First-principles data

compound & space group & system & method & result \\
\hline
NbO$_4$Zr & Cmmm & - & r2SCAN & quadrupole coupling size (Nb) 52.1 MHz; highest NQR line (Nb) 8.20 MHz \\
Nb(110) on top of β-gallia-structured Ga$_2$O$_3$(100) & - & - & r²SCAN+rVV10 with HSE06 band edges & electron barrier 0.25 eV \\
Ca$_3$Ga$_2$N$_4$ & C2/m & - & r2SCAN & calculated band gap 1.4 eV \\
In₂GaAlSiTe₄ & P1 & temperature: 600, bands: hse06, carriers: holes, doping: 19 & strained cells' levels (r²SCAN, without spin-orbit coupling) & holes' deformation potential 1.9 eV \\